K₂TlCd₂F₇ (No. 139) by r2SCAN meta-GGA => average net Bader charge per K atom 0.90 e, average net Bader charge per Tl atom 0.89 e, average net Bader charge per Cd atom 1.48 e, average net Bader charge per F atom -0.81 e
Sr₄PbSe₅ (No. 87) by r2SCAN+rVV10 => average net Bader charge per Sr atom 1.50 e, average net Bader charge per Pb atom 0.95 e, average net Bader charge per Se atom -1.39 e
Mg₆NiAu₅ (No. 65) by r2SCAN meta-GGA => average net Bader charge per Mg atom 1.61 e, average net Bader charge per Ni atom -1.11 e, average net Bader charge per Au atom -1.71 e
Nb2WMn (P4/mmm) by r2SCAN meta-GGA => average net Bader charge per Nb atom 0.59 e, average net Bader charge per W atom -0.77 e, average net Bader charge per Mn atom -0.41 e
NiVTe₅ (No. 63) by r2SCAN+rVV10 => average net Bader charge per Ni atom 0.01 e, average net Bader charge per V atom 1.13 e, average net Bader charge per Te atom -0.23 e
CrCuGa₂ (No. 123) by r2SCAN meta-GGA => average net Bader charge per Cr atom 0.63 e, average net Bader charge per Cu atom -0.31 e, average net Bader charge per Ga atom -0.16 e
Ca3YHf2As6 (C2/m) by r2SCAN meta-GGA => average net Bader charge per Ca atom 1.42 e, average net Bader charge per Y atom 1.81 e, average net Bader charge per Hf atom 1.89 e, average net Bader charge per As atom -1.64 e
MnPd₆Cu (No. 123) by r2SCAN meta-GGA => average net Bader charge per Mn atom 0.99 e, average net Bader charge per Pd atom -0.22 e, average net Bader charge per Cu atom 0.31 e
PtC₁₀N₂H₈Br₂Cl₂ (No. 2) by r2SCAN+rVV10 => average net Bader charge per N atom -1.26 e, average net Bader charge per H atom 0.12 e, average net Bader charge per Pt atom 0.75 e, average net Bader charge per C atom 0.19 e, average net Bader charge per Br atom -0.03 e, average net Bader charge per Cl atom -0.53 e
Nb₃V₈In (No. 156) by r2SCAN meta-GGA => average net Bader charge per Nb atom 0.40 e, average net Bader charge per V atom -0.09 e, average net Bader charge per In atom -0.51 e
Ba₃Yb₂O₅Cl₂ (No. 139) by r2SCAN meta-GGA => average net Bader charge per Ba atom 1.56 e, average net Bader charge per Yb atom 2.07 e, average net Bader charge per O atom -1.43 e, average net Bader charge per Cl atom -0.82 e
Ba₂Mg₆Ga₃ (No. 189) by r2SCAN meta-GGA => average net Bader charge per Ba atom 1.17 e, average net Bader charge per Mg atom 0.95 e, average net Bader charge per Ga atom -2.67 e
Rb₆BaCl₈ (No. 225) by r2SCAN+rVV10 => average net Bader charge per Rb atom 0.86 e, average net Bader charge per Ba atom 1.58 e, average net Bader charge per Cl atom -0.84 e
Ga₇AlSb₈ (No. 216) by r2SCAN+rVV10 => average net Bader charge per Ga atom 0.37 e, average net Bader charge per Al atom 1.81 e, average net Bader charge per Sb atom -0.55 e
LaCu2Si (P63/mmc) by r2SCAN meta-GGA => average net Bader charge per La atom 1.42 e, average net Bader charge per Cu atom -0.47 e, average net Bader charge per Si atom -0.48 e
AgZnIn (P4/nmm) by r2SCAN meta-GGA => average net Bader charge per Ag atom -0.49 e, average net Bader charge per Zn atom 0.18 e, average net Bader charge per In atom 0.31 e
TaNb₆Ga (No. 200) by r2SCAN meta-GGA => average net Bader charge per Ta atom -0.41 e, average net Bader charge per Nb atom 0.24 e, average net Bader charge per Ga atom -1.01 e
C₁₆H₁₄K₂N₆O₅ (No. 5) by r2SCAN+rVV10 => average net Bader charge per K atom 0.89 e, average net Bader charge per C atom 0.36 e, average net Bader charge per O atom -1.30 e, average net Bader charge per N atom -0.53 e, average net Bader charge per H atom 0.16 e
Na₃Nd₂TmTe₆ (No. 12) by r2SCAN+rVV10 => average net Bader charge per Na atom 0.86 e, average net Bader charge per Nd atom 1.77 e, average net Bader charge per Tm atom 1.81 e, average net Bader charge per Te atom -1.32 e
FeNi₁₄Si (No. 123) by r2SCAN meta-GGA => average net Bader charge per Fe atom 0.53 e, average net Bader charge per Ni atom -0.07 e, average net Bader charge per Si atom 0.40 e
BaPt(AsO₄)₂ (No. 147) by r2SCAN meta-GGA => average net Bader charge per Ba atom 1.70 e, average net Bader charge per Pt atom 1.77 e, average net Bader charge per As atom 2.78 e, average net Bader charge per O atom -1.13 e
Ba₂SbO₅ (No. 62) by r2SCAN meta-GGA => average net Bader charge per Ba atom 1.61 e, average net Bader charge per Sb atom 3.02 e, average net Bader charge per O atom -1.25 e
Rb₄NaZn₃F₁₂ (No. 229) by r2SCAN meta-GGA => average net Bader charge per Rb atom 0.90 e, average net Bader charge per Na atom 0.90 e, average net Bader charge per Zn atom 1.59 e, average net Bader charge per F atom -0.77 e
Y₂PdAu (No. 123) by r2SCAN meta-GGA => average net Bader charge per Y atom 1.69 e, average net Bader charge per Pd atom -1.68 e, average net Bader charge per Au atom -1.70 e
Ni₂Ru₂Rh₇ (No. 2) by r2SCAN meta-GGA => average net Bader charge per Ni atom 0.16 e, average net Bader charge per Ru atom 0.17 e, average net Bader charge per Rh atom -0.09 e
OsSe2 (C2/m) by r2SCAN+rVV10 => average net Bader charge per Os atom 0.49 e, average net Bader charge per Se atom -0.24 e
Cs2TiF6 (P-3m1) by r2SCAN meta-GGA => average net Bader charge per Cs atom 0.94 e, average net Bader charge per Ti atom 2.53 e, average net Bader charge per F atom -0.74 e
DyNiC2 (Amm2) by r2SCAN meta-GGA => average net Bader charge per Dy atom 1.78 e, average net Bader charge per Ni atom 0.11 e, average net Bader charge per C atom -0.95 e
CrMnGa (No. 107) by r2SCAN meta-GGA => average net Bader charge per Cr atom 0.39 e, average net Bader charge per Mn atom 0.13 e, average net Bader charge per Ga atom -0.52 e
Sc₅Mg₂RhPt₂ (No. 127) by r2SCAN meta-GGA => average net Bader charge per Sc atom 1.40 e, average net Bader charge per Mg atom 0.70 e, average net Bader charge per Rh atom -2.57 e, average net Bader charge per Pt atom -2.91 e
La₂AgAl₄Ge₃ (No. 115) by r2SCAN meta-GGA => average net Bader charge per La atom 1.36 e, average net Bader charge per Ag atom -1.24 e, average net Bader charge per Al atom 1.10 e, average net Bader charge per Ge atom -1.96 e
Sr₃HgIn (No. 63) by r2SCAN meta-GGA => average net Bader charge per Sr atom 1.15 e, average net Bader charge per Hg atom -1.58 e, average net Bader charge per In atom -1.87 e